DFT results

r2SCAN run on hexagonal TaNF (No. 187) finished: unit cell volume = 217.3 Å³, number of atoms in the cell = 18
r2SCAN run on GaB4P4Sb (I-4) finished: unit cell volume = 285.5 Å³, number of atoms in the cell = 20
r2SCAN run on VMo (Cmmm) finished: unit cell volume = 57.60 Å³, number of atoms in the cell = 4, volume per atom = 14.40 Å³
TM run on VFeIr2 (Pmmm) finished: unit cell volume = 52.88 Å³, number of atoms in the cell = 4
BEEF-vdW run on orthorhombic tantalum tungsten titanium carbide (Ta2WTiC4) (No. 38) finished: unit cell volume (Z = 2) = 179.6 Å³
PBE+U run on monoclinic silver chromium molybdenum oxide (AgCrMo2O8) (No. 15) finished: unit cell volume = 572.6 Å³, number of atoms in the cell = 48
r2SCAN run on tetragonal Mn-Fe-Co compound Mn5FeCo4 (No. 123) finished: unit cell volume = 118.7 Å³, number of atoms in the cell = 10
EAM (force field) run on tetragonal Mo-Ni compound Mo2Ni (No. 140) finished: unit cell volume = 170.3 Å³, number of formula units Z = 4, volume per atom = 14.19 Å³
PBE+U run on monoclinic gold vanadium oxide (AuV3O8) (No. 11) finished: unit cell volume (Z = 2) = 313.2 Å³, volume per atom = 13.05 Å³
r2SCAN run on tetragonal Pa-Pd-Ga-Sn compound PaPdGa4Sn (No. 123) finished: unit cell volume (7 atoms) = 136.4 Å³
PBEsol run on orthorhombic lanthanum yttrium niobium oxide (LaY2NbO7) (No. 63) finished: unit cell volume (44 atoms) = 587.8 Å³
SevenNet-l3i5 (machine-learned potential) run on GeBiGaSe4 (I-4m2) finished: unit cell volume (14 atoms) = 357.0 Å³
rSCAN run on tetragonal Ru-Ir-Cu-Pt compound RuIrCuPt (No. 99) finished: unit cell volume = 54.90 Å³, number of formula units Z = 1
r2SCAN run on hexagonal Sr-Mg-Ga compound SrMgGa4 (No. 191) finished: unit cell volume (6 atoms) = 126.8 Å³, volume per atom = 21.13 Å³
rMS-RPBEl run on cubic Ba3SiO (No. 221) finished: unit cell volume (5 atoms) = 157.7 Å³
r2SCAN run on hexagonal cesium silver telluride (Cs3AgTe) (No. 176) finished: unit cell volume = 491.9 Å³, number of atoms in the cell = 10
r2SCAN run on SrOs2As2 (I4/mmm) finished: unit cell volume = 202.1 Å³, number of formula units Z = 2
M06-SX run on tetragonal rubidium aluminate (No. 122) finished: unit cell volume (16 atoms) = 248.2 Å³
PBEsol run on trigonal Cd3ZnS3Te (No. 156) finished: unit cell volume = 203.3 Å³, number of formula units Z = 1, volume per atom = 25.41 Å³
r2SCAN run on tetragonal lanthanum ruthenium phosphide (LaRu2P2) (No. 139) finished: unit cell volume = 177.8 Å³, number of atoms in the cell = 10, volume per atom = 17.78 Å³
SevenNet-0 (machine-learned potential) run on Au4InSb3O8 (R-3m) finished: unit cell volume (hexagonal axes, Z = 3) = 820.2 Å³
PBEsol run on orthorhombic Ga3AlPAs3 (No. 25) finished: unit cell volume = 176.5 Å³, number of atoms in the cell = 8
AM05 run on tetragonal W-Pd compound WPd3 (No. 139) finished: unit cell volume = 115.0 Å³, number of formula units Z = 2
PBEsol run on tetragonal Na2FCl (No. 123) finished: unit cell volume = 71.78 Å³, number of atoms in the cell = 4, volume per atom = 17.94 Å³
HSE06 run on monoclinic Sc2AsSe (No. 12) finished: unit cell volume = 162.7 Å³, number of atoms in the cell = 8, volume per atom = 20.34 Å³
PBEsol run on Na3AsSe4 (P-421c) finished: unit cell volume = 387.1 Å³, number of atoms in the cell = 16, volume per atom = 24.19 Å³
r2SCAN run on tetragonal Ba-Au-Zn-Sn compound BaAuZn2Sn (No. 107) finished: unit cell volume = 241.2 Å³, number of formula units Z = 2
r2SCAN+D4 run on trigonal bismuth aluminum telluride (BiAl2Te3) (No. 164) finished: unit cell volume = 383.9 Å³, number of formula units Z = 2, volume per atom = 31.99 Å³
PBEsol run on rhombohedral Zn5HgSSe5 (No. 146) finished: unit cell volume (hexagonal axes, 36 atoms) = 817.2 Å³, volume per atom = 22.70 Å³
PBE run on EuGe2-type strontium digermanide finished: unit cell volume (Z = 1) = 78.28 Å³
r2SCAN+rVV10 run on NaGdHg30Se8S24 (Cm) finished: unit cell volume (128 atoms) = 3379 Å³
r2SCAN run on hexagonal barium magnesium titanium oxide (BaMgTiO4) (No. 173) finished: unit cell volume = 693.8 Å³, number of atoms in the cell = 42, volume per atom = 16.52 Å³